DFT results

[DD-RSH-CAM] C18H12Lu2O14 (P-1, no. 2), carbon vacancy, 2i position, fractional coordinates 0.13, 0.45, 0.08 (remark: further charges may be stable): (0/+) level relative to the valence band maximum = 1.04 eV, (0/+) level's depth below the conduction band minimum = 4.85 eV, (-/0) level relative to the valence band maximum = 5.48 eV, (-/0) level's depth below the conduction band minimum = 0.41 eV
[r2SCAN] Hf4InN (P2/m): stiffness coefficient c11 = 233 GPa, stiffness coefficient c12 = 87.5 GPa, stiffness coefficient c13 = 80.5 GPa, stiffness coefficient c22 = 250 GPa, stiffness coefficient c23 = 81.8 GPa, stiffness coefficient c33 = 251 GPa
[r2SCAN with HSE06 band edges] Zn3BeS4 (I-42m, no. 121), sulfur on the zinc site, Wyck. 4d, x/a = 0, y/b = 0.5, z/c = 0.25: E_ZPL (hole capture, initial charge -1) = 2.16 eV, relaxation energy for hole capture in charge state -1 = 0.99 eV, mean phonon energy of the q → q + 1 hole-capture transition with q = -1 = 23 meV, Huang–Rhys factor (lower bound) for hole capture in the -1 charge state = 42.3, ΔE_b (classical, nonradiative hole capture, q = -1) = 0.35 eV, PL peak position for radiative hole capture by the -1 charge state = 1.17 eV
[r2SCAN] Sc3CNS (P-3m1, no. 164): 450 nm reflectance = 28 %, 550 nm reflectance = 33 %, 633 nm reflectance = 29 %, 650 nm reflectance = 30 %